PBEsol run on ScInAl2N4 (R-3m, No. 166) finished: unit cell volume (hexagonal axes, 24 atoms) = 242.2 Å³, volume per atom = 10.09 Å³
r2SCAN run on BaScF5 (P4/mmm, No. 123) finished: conventional cell volume = 90.34 Å³, number of formula units Z = 1
PBEsol run on CdGaPSe (R3m) finished: unit cell volume (hexagonal axes) = 284.1 Å³, number of formula units Z = 3
r2SCAN run on RbAlTe2O8 (C2/m) finished: unit cell volume (24 atoms) = 387.8 Å³
PET-MAD-S 1.6 (machine-learned potential) run on Fr2LaInI6 (Fm-3m, No. 225) finished: unit-cell volume (Z = 4) = 2167 Å³, volume per atom = 54.16 Å³
r2SCAN run on Cs2TiI3Cl3 (Fmm2, No. 42) finished: unit cell volume = 1382 Å³, number of formula units Z = 4
r2SCAN run on SrTi2N3 (Immm, No. 71) finished: conventional cell volume = 150.8 Å³, number of formula units Z = 2, volume per atom = 12.57 Å³
r2SCAN run on β-Eu2SiO4 finished: conventional cell volume (Z = 4) = 387.2 Å³, volume per atom = 13.83 Å³
r2SCAN+D3(BJ)-ATM+SOC run on MoAl4 (I4/m, No. 87) finished: cell volume (10 atoms) = 149.1 Å³, volume per atom = 14.91 Å³
r2SCAN+D3(BJ) run on InBi2Te4 (R-3m, No. 166) finished: cell volume V (hexagonal axes) = 696.9 Å³, number of formula units Z = 3, volume per atom = 33.18 Å³
r2SCAN run on FeCoGa2 (P4/mmm, No. 123) finished: unit cell volume = 48.88 Å³, number of formula units Z = 1, volume per atom = 12.22 Å³
r2SCAN run on ZrNb (Pmmn, No. 59) finished: unit cell volume = 165.0 Å³, number of atoms in the cell = 8
optB86b-vdW run on α-Sr3(PO4)2 (R-3m) finished: unit cell volume (hexagonal axes, Z = 3) = 498.8 Å³
r2SCAN run on Rb2Fe5O8 (C2, No. 5) finished: unit cell volume = 495.6 Å³, number of formula units Z = 2
r2SCAN run on BaPb(CO3)2 (C2/c, No. 15) finished: cell volume (40 atoms) = 600.0 Å³
rev-vdW-DF2 run on Li3BiSe3S (Cm) finished: cell volume (Z = 2) = 403.2 Å³
r2SCAN run on SrAgAl6 (P4/mmm, No. 123) finished: unit cell volume = 165.5 Å³, number of formula units Z = 1
r2SCANh run on K2PdS (Cmcm, No. 63) finished: unit cell volume (16 atoms) = 396.2 Å³, volume per atom = 24.76 Å³
r2SCAN run on MgN2 (I4/mmm) finished: conventional cell volume (Z = 2) = 59.46 Å³
r2SCAN run on low cristobalite (SiO2) finished: volume of the unit cell (Z = 4) = 171.8 Å³
r2SCANh run on CdZn15Si8O32 (P1) finished: unit cell volume = 699.4 Å³, number of formula units Z = 1, volume per atom = 12.49 Å³
PBEsol run on V6GaFe (Pm-3, No. 200) finished: cell volume = 100.6 Å³, number of formula units Z = 1
r2SCAN+rVV10 run on CuAsBrCl6 (P1, No. 1) finished: conventional cell volume (Z = 1) = 251.2 Å³
HSE06 run on Cu2MnSiSe4 (I-42m) finished: unit cell volume = 353.9 Å³, number of formula units Z = 2